First-principles data

crystal  space group  system  functional  remark  result
trigonal Hf3NbC2Si2  P-3m1  P-3m1 configuration, 17% heteroatomic pairs  PBEsol  -  R at 589 nm 46.65 %; 589 nm refractive index 3.268; imaginary part of the refractive index at 589 nm 2.507; 193 nm refractive index 2.000; imaginary part of the refractive index at 193 nm 2.247
tetragonal Zr2WSi2  P4/mbm  -  LDA  -  R at 589 nm 52.82 %; 589 nm refractive index 3.655; imaginary part of the refractive index at 589 nm 3.053; 193 nm refractive index 2.368; imaginary part of the refractive index at 193 nm 2.694
hexagonal Ti6CoNi  P-6m2  -  r²SCAN  -  R at 589 nm 52.61 %; 589 nm refractive index 3.716; imaginary part of the refractive index at 589 nm 3.020; 193 nm refractive index 0.872; imaginary part of the refractive index at 193 nm 1.949
orthorhombic Pt5Ni  Cmmm  -  r²SCAN  -  R at 589 nm 74.69 %; 589 nm refractive index 2.249; 193 nm refractive index 1.310; imaginary part of the refractive index at 193 nm 1.317
tetragonal Sr2Pd2GeSi  P4mm  -  PBEsol  -  R at 589 nm 56.54 %; 589 nm refractive index 1.556; imaginary part of the refractive index at 589 nm 2.791; 193 nm refractive index 1.460; imaginary part of the refractive index at 193 nm 1.486
K2Li2TiS4  P1  -  M11  -  R at 589 nm 7.151 %; 589 nm refractive index 1.730; imaginary part of the refractive index at 589 nm 0.000; 193 nm refractive index 2.101; imaginary part of the refractive index at 193 nm 0.112
orthorhombic CsHgZn3As3  Pmm2  -  r²SCAN  -  R at 589 nm 42.04 %; 589 nm refractive index 4.257; imaginary part of the refractive index at 589 nm 1.320; 193 nm refractive index 0.949; imaginary part of the refractive index at 193 nm 2.082
trigonal barium silicide  P-3m1  -  MS2  -  R at 589 nm 40.23 %; 589 nm refractive index 3.225; imaginary part of the refractive index at 589 nm 1.932; 193 nm refractive index 1.108; imaginary part of the refractive index at 193 nm 2.259
triclinic Zn3AsPO8  P1  -  HSE06+BSE  -  R at 589 nm 8.624 %; 589 nm refractive index 1.831
rhombohedral MgLa2CrO6  R-3  (0001) biaxial strain, ε = +0.8%  r²SCAN  -  R at 589 nm 15.20 %; 589 nm refractive index 2.245; imaginary part of the refractive index at 589 nm 0.243; 193 nm refractive index 2.290; imaginary part of the refractive index at 193 nm 1.191
ScRhIn5  P4/mmm  -  PBEsol  -  R at 589 nm 58.53 %; 589 nm refractive index 3.389; imaginary part of the refractive index at 589 nm 3.664; 193 nm refractive index 0.747; imaginary part of the refractive index at 193 nm 2.237
tetragonal Sn3Pb5O8  I4mm  -  DD-r2SCANH  -  R at 589 nm 18.78 %; 589 nm refractive index 2.530; imaginary part of the refractive index at 589 nm 0.010; 193 nm refractive index 1.705; imaginary part of the refractive index at 193 nm 1.616
monoclinic Hg4Se3S  Pm  -  HSE06+D3(BJ)  doubtful: the cells may differ in a second way, such as a distortion that only some of them made, so their differences needn't come from the stated change  R at 589 nm 25.74 %
trigonal CdGeSe  P3m1  -  r2SCAN+rVV10  -  R at 589 nm 69.70 %; 589 nm refractive index 3.045; imaginary part of the refractive index at 589 nm 4.882; 193 nm refractive index 0.908; imaginary part of the refractive index at 193 nm 1.832
tetragonal Ti4RuRh  P4/mmm  -  PBEsol  -  R at 589 nm 61.83 %; 589 nm refractive index 4.222; imaginary part of the refractive index at 589 nm 4.120; 193 nm refractive index 0.973; imaginary part of the refractive index at 193 nm 2.610
trigonal BaCo2Cl6  P-31m  -  r²SCAN  -  R at 589 nm 11.17 %; 589 nm refractive index 2.002; imaginary part of the refractive index at 589 nm 0.052; 193 nm refractive index 2.136; imaginary part of the refractive index at 193 nm 0.307